Zn$_3$BeS$_4$ (#215), at T = 600 K
functional: DFT (r2SCAN)
cubic forces at classical thermal displacements percent of harmonic: 26
four phonon percent of heat carrying phonons scattering: 17
tunnelling percent of conductivity: 3